monoclinic InAu₂Sr₂ (space group No. 15) was studied in r2SCAN, where its distance to the convex hull equals 29 meV atom⁻¹, its cohesion energy equals 3.31 eV atom⁻¹, its density of states at the Fermi level equals 0.62 per eV per atom, its bare Sommerfeld coefficient equals 7.30 mJ/(mol K²), its ρ_calc equals 8.23 g/cm3 and its ΔEf with SOC equals -0.752 eV atom⁻¹.

tetragonal Cu₂RuSc₃ (space group No. 123) was studied in PBEsol+DMFT, where its Sommerfeld constant equals 9.426 mJ/(mol K²).

V2Ni3Ru (space group Cmmm) was studied in r2SCAN, where its distance to the convex hull equals 77 meV atom⁻¹, its cohesion energy equals 5.11 eV atom⁻¹, its density of states at the Fermi level equals 0.90 per eV per atom, its bare Sommerfeld coefficient equals 12.72 mJ/(mol K²) and its ρ_calc equals 8.92 g/cm3.

orthorhombic AlZnLa (space group No. 74) was studied in r2SCAN, where its distance to the convex hull equals 27 meV atom⁻¹, its cohesion energy equals 3.45 eV atom⁻¹, its density of states at the Fermi level equals 0.55 per eV per atom, its bare Sommerfeld coefficient equals 3.87 mJ/(mol K²) and its ρ_calc equals 5.94 g/cm3.